{"compound": "HfSnO₄", "space_group": "I4₁/amd, no. 141", "method": "r2SCAN", "volume per atom [Å^3/atom]": 13.0}
{"compound": "CuBiO2", "space_group": "Immm", "method": "r2SCAN", "volume per atom [Å^3/atom]": 16.5}